[HISS] CSe2 in Cmce, at 1.5 GPa: calculated electronic band gap = 2.73 eV
[r2SCAN+rVV10 with HSE06 band edges] cobalt(0001) coating on rock salt-structured barium oxide (001): Schottky barrier to the conduction band = 1.48 eV
[r2SCAN+rVV10 with HSE06 band edges] cesium chloride (110) [Pm-3m]/copper gallium diselenide (110) [I-42d] heterojunction: valence band offset E_v(CsCl) − E_v(CuGaSe2) = -3.85 eV, conduction band offset E_c(CsCl) − E_c(CuGaSe2) = 1.37 eV
[HSE06+SOC] ZnSe/Si0.03125Ge0.90625Sn0.0625 on Ge(110): valence band offset E_v(ZnSe) − E_v(Si0.03125Ge0.90625Sn0.0625) = -1.649 eV, calculated E_g(ZnSe) = 2.319 eV, calculated E_g(Si0.03125Ge0.90625Sn0.0625) = 0.537 eV